Simulation summary

compound; symmetry; case; functional; remark; result
HgMg3S4; P-43m; point defect V_Hg; r²SCAN with HSE06 band edges; further charges may be stable; "(2+/3+) level relative to the valence band maximum 0.19 eV; (2+/3+) level's depth below the conduction band minimum 2.79 eV; (2−/−) level relative to the valence band maximum 1.86 eV; (2−/−) level's depth below the conduction band minimum 1.11 eV"
tetragonal rutile SnO2; -; Sb_Sn-Nb_Sn; HSE06; at or just beyond a band edge in HSE06; "(0/+) level relative to the valence band maximum 3.08 eV; (0/+) level's depth below the conduction band minimum -0.24 eV"
Bi2ZnBa2; Ibam; point defect Ba_i; r²SCAN+rVV10 with HSE06 band edges; -; "(+/2+) level relative to the valence band maximum 0.47 eV; (+/2+) level's depth below the conduction band minimum 0.08 eV; (0/+) level relative to the valence band maximum 0.53 eV; (0/+) level's depth below the conduction band minimum 0.02 eV"
Mg3Si6P8; P4332; point defect V_P, crystallographic site 24e, x/a = 0.11, y/b = 0.14, z/c = 0.38; HSE06; -; "(0/+) level relative to the valence band maximum 1.36 eV; (0/+) level's depth below the conduction band minimum 1.33 eV; (−/0) level relative to the valence band maximum 1.46 eV; (−/0) level's depth below the conduction band minimum 1.22 eV"
SnS2; R-3m; point defect N_S, Wyck. 6c, x/a = 0, y/b = 0, z/c = 0.14; HSE06; -; "(+/2+) level relative to the valence band maximum 0.41 eV; (+/2+) level's depth below the conduction band minimum 1.86 eV; (0/+) level relative to the valence band maximum 0.93 eV; (0/+) level's depth below the conduction band minimum 1.33 eV; (−/0) level relative to the valence band maximum 1.36 eV; (−/0) level's depth below the conduction band minimum 0.91 eV"
Sn2OCN2; Pccn; point defect Sn_N; HSE06; further charges may be stable; "(+/3+) level relative to the valence band maximum 0.67 eV; (+/3+) level's depth below the conduction band minimum 1.33 eV; (−/+) level relative to the valence band maximum 1.14 eV; (−/+) level's depth below the conduction band minimum 0.85 eV"
Sc2S3; C2/m; point defect F_S, Wyck. 4i, x/a = 0.26, y/b = 0, z/c = 0.76; HSE06; -; "(0/+) level relative to the valence band maximum 1.90 eV; (0/+) level's depth below the conduction band minimum 0.01 eV"
CdCu2GeSeS3; Cm; point defect Li_Cd; r²SCAN with HSE06 band edges; -; "(−/0) level relative to the valence band maximum 0.07 eV; (−/0) level's depth below the conduction band minimum 1.34 eV"
NaPrTe2; Fd-3m; Na on Pr's site; r²SCAN+rVV10 with HSE06 band edges; "further charges may be stable; 4f levels left out"; "(2−/−) level relative to the valence band maximum 0.35 eV; (2−/−) level's depth below the conduction band minimum 1.27 eV"
monoclinic HfO2; P21/c; Ba on Hf's site next to interstitial Li; HSE06; at or just beyond a band edge in HSE06; "(3−/−) level relative to the valence band maximum 5.70 eV; (3−/−) level's depth below the conduction band minimum -0.01 eV"
Mg2SiO4; Cmc21; point defect V_Mg, on the 4a site, fractional coordinates 0, 0.36, 0.17; r²SCAN with HSE06 band edges; -; "(2−/−) level relative to the valence band maximum 2.02 eV; (2−/−) level's depth below the conduction band minimum 4.72 eV"
Sr5Ge2N6; C2/c; point defect La_Sr, Wyckoff position 8f (0.16, 0.41, 0.72); r²SCAN with HSE06 band edges; -; "(0/+) level relative to the valence band maximum 2.50 eV; (0/+) level's depth below the conduction band minimum 0.01 eV"